First-principles data

Tl2PuS3 (space group P2_1/m) was studied in r²SCAN+rVV10 shifted to the HSE06 gap, where its calculated excess of the optical onset over the energy gap equals 0.15 eV, its direct optical absorption onset E_onset at 10 μm⁻¹ equals 1.63 eV, its absorption coefficient at 589 nm from direct transitions equals 23 per μm and its ideal solar cell efficiency for a 0.5 μm thick absorber with direct absorption only equals 26.7 %.

Within DFT-PBEsol, Pb4STe3 (space group C2/m) (uniaxial strain ε = +1.5% along [010]) is found to have a calculated band gap Eg of 0.47 eV.

Within DFT (r2SCAN), PaPd6Tl (space group P4/mmm) is found to have an electric field gradient Vzz at Tl of 2.26 ×10²¹ V/m² and an electric field gradient asymmetry η at the thallium nucleus of 0.00.

Within DFT (r2SCAN), Hf2InAl (space group P4/mmm) is found to have a CIELAB lightness L* of 74, an a* value of 2, a CIELAB b* of 0.00 and a C* value in CIELAB color space of 2.